First-principles data

rock-salt PbSe, temperature: 300 by Boltzmann equation in PET-OMAD, on a structure that the potential relaxed and DFT didn't → avg. phonon linewidth/frequency (300 K, BTE, ML potential) 12.68 %
rhombohedral Ag₂Ga₂Mg₂Sr in R-3m, #166 by r2SCAN meta-GGA → bulk modulus 45 GPa
monoclinic Ca₂Cl₂O₂ in C2/m, #12 by r2SCAN+rVV10 → mean atomic volume 19.2 Å³/atom
orthorhombic Ca₂O₄Sn in Imma, #74, antisite tin on the calcium sublattice (Sn_Ca), 4a site at (0, 0, 0) by r2SCAN with HSE06 band edges (remark: further charges may be stable) → no. of unpaired electrons for defect charge +2 0.00, no. of unpaired electrons for defect charge +1 1